r2SCAN predicts that AgNi₂Mg₃ in P4/mmm has a plasma energy of 5.85 eV, a Fermi-surface rms average of v_F of 7.89 ×10⁵ m/s, a product of resistivity and mean free path of 12.1 ×10⁻¹⁶ Ω m², a smallest principal plasma frequency of 5.64 eV, a largest principal plasma frequency of 6.23 eV and a ρ × λ (best axis) of 11.7 ×10⁻¹⁶ Ω m².